crystal  symmetry  functional  result
CrW₅  Cmmm  r2SCAN meta-GGA  E_hull 92 meV/atom; crystal binding energy relative to isolated atoms 7.13 eV atom⁻¹; DOS at E_F 0.45 per eV per atom; bare electronic specific heat coefficient γ 6.36 mJ/(mol K²); volumetric mass density 17.64 g cm⁻³; formation energy with SOC 0.097 eV atom⁻¹
SnAg₈Mg₂  C2/m  r2SCAN meta-GGA  E_hull 27 meV/atom; crystal binding energy relative to isolated atoms 2.76 eV atom⁻¹; DOS at E_F 0.26 per eV per atom; bare electronic specific heat coefficient γ 6.8 mJ/(mol K²); volumetric mass density 8.63 g cm⁻³; formation energy with SOC -0.068 eV atom⁻¹
Pd₉MnHf₂  P4/mmm  r2SCAN meta-GGA  E_hull 0.0 meV/atom; crystal binding energy relative to isolated atoms 5.13 eV atom⁻¹; DOS at E_F 0.30 per eV per atom; bare electronic specific heat coefficient γ 8.4 mJ/(mol K²); volumetric mass density 12.22 g cm⁻³; formation energy with SOC -0.725 eV atom⁻¹
NiCoY₂  Amm2  r2SCAN meta-GGA  E_hull 47 meV/atom; crystal binding energy relative to isolated atoms 4.60 eV atom⁻¹; DOS at E_F 0.61 per eV per atom; bare electronic specific heat coefficient γ 5.72 mJ/(mol K²); volumetric mass density 5.93 g cm⁻³
Ba2TiNbO6  Fm-3m  r2SCAN meta-GGA  E_hull 0.0 meV/atom; crystal binding energy relative to isolated atoms 6.50 eV atom⁻¹; DOS at E_F 0.23 per eV per atom; bare electronic specific heat coefficient γ 5.4 mJ/(mol K²); volumetric mass density 6.40 g cm⁻³
Ga₂La₃Si₃  Cmcm  r2SCAN meta-GGA  E_hull 75 meV/atom; crystal binding energy relative to isolated atoms 4.67 eV atom⁻¹; DOS at E_F 0.45 per eV per atom; bare electronic specific heat coefficient γ 8.40 mJ/(mol K²); volumetric mass density 5.62 g cm⁻³
Y5RhPt2  Pbam  r2SCAN meta-GGA  E_hull 30 meV/atom; crystal binding energy relative to isolated atoms 5.62 eV atom⁻¹; DOS at E_F 0.74 per eV per atom; bare electronic specific heat coefficient γ 13.92 mJ/(mol K²); volumetric mass density 7.92 g cm⁻³; formation energy with SOC -0.930 eV atom⁻¹
Ru₅Zr₂B₂P  P4/mbm  r2SCAN meta-GGA  E_hull 0.0 meV/atom; crystal binding energy relative to isolated atoms 6.60 eV atom⁻¹; DOS at E_F 0.35 per eV per atom; bare electronic specific heat coefficient γ 8.1 mJ/(mol K²); volumetric mass density 9.50 g cm⁻³
Ga₄Mg₃Ca₂  Cmce  r2SCAN meta-GGA  E_hull 83 meV/atom; crystal binding energy relative to isolated atoms 2.61 eV atom⁻¹; DOS at E_F 0.37 per eV per atom; bare electronic specific heat coefficient γ 7.83 mJ/(mol K²); volumetric mass density 3.63 g cm⁻³
BaPdZn2  Cmcm  r2SCAN meta-GGA  E_hull 0.0 meV/atom; crystal binding energy relative to isolated atoms 2.74 eV atom⁻¹; DOS at E_F 0.45 per eV per atom; bare electronic specific heat coefficient γ 4.24 mJ/(mol K²); volumetric mass density 6.63 g cm⁻³
Zr2AgIn  I4/mmm  r2SCAN meta-GGA  E_hull 52 meV/atom; crystal binding energy relative to isolated atoms 4.39 eV atom⁻¹; DOS at E_F 0.62 per eV per atom; bare electronic specific heat coefficient γ 5.84 mJ/(mol K²); volumetric mass density 8.00 g cm⁻³
Zn₃CoTi₄  P4/mmm  r2SCAN meta-GGA  E_hull 29 meV/atom; crystal binding energy relative to isolated atoms 3.76 eV atom⁻¹; DOS at E_F 0.45 per eV per atom; bare electronic specific heat coefficient γ 8.56 mJ/(mol K²); volumetric mass density 6.21 g cm⁻³